Computed values

Compound & Space group & System & Theory & Remark & Energy with respect to the ferromagnetically initialized state [meV per Ni atom] \\
\hline
Pt$_{5}$Ni$_{3}$ & Cmmm & magnetic moments reversed on every other (100) plane & r²SCAN & doubtful: it includes the strain energy of another functional's geometry & 90.29 \\